Compound	Space group	Theory	Least direct gap by evGW0 [eV]
BaZnOTe	P3m1, trigonal	evGW0 from r2SCAN	3.46